DFT results

TiRu2Al3 (P4/mmm); DFT-r2SCAN; product of resistivity and electron mean free path along the c direction: 19.79 10⁻¹⁶ Ω m²
BaCaAlAu2 (I-4m2); DFT-r2SCAN; product of resistivity and electron mean free path along the c direction: 31.17 10⁻¹⁶ Ω m²